Calculated properties

r2SCAN+rVV10 predicts that PdRbCsSe2 (space group Imm2) has an electrons per atom (filled shells, Cs 5p) of 6.0, a band centre from the valence band top (filled shells, Cs 5p) of -8.70 eV, an electrons per atom (filled shells, Rb 4p) of 6.0, a band centre from the valence band top (filled shells, Rb 4p) of -11.50 eV, an electrons per atom (filled shells, Pd 4d) of 9.1 and a band centre from the valence band top (filled shells, Pd 4d) of -2.33 eV.

r2SCAN predicts that Y5Si2As2 (space group Cmce) has a states at the Fermi level per eV per atom of its element (Y 4d) of 1.12, a states at the Fermi level per eV per atom of its element (Si 3p) of 0.11, a states at the Fermi level per eV per atom of its element (As 4s) of 0.011 and a states at the Fermi level per eV per atom of its element (As 4p) of 0.063.

r2SCAN predicts that a zinc-on-aluminum substitution in AlWO4 (space group C2/m) (16.7% Zn-doped) has a net spin moment of the cell of 1 μB and a largest spin moment on one atom of 0.254 μB.

r2SCAN+U predicts that Cu2InCrO4 (space group P-3m1) has a rms displacement at 298 K (Cu, c) of 0.063 Å, a rms displacement at 298 K (Cu, perpendicular to c) of 0.128 Å, a rms displacement at 298 K (In, c) of 0.089 Å, a rms displacement at 298 K (In, perpendicular to c) of 0.063 Å, a rms displacement at 298 K (Cr, c) of 0.065 Å and a rms displacement at 298 K (Cr, perpendicular to c) of 0.061 Å.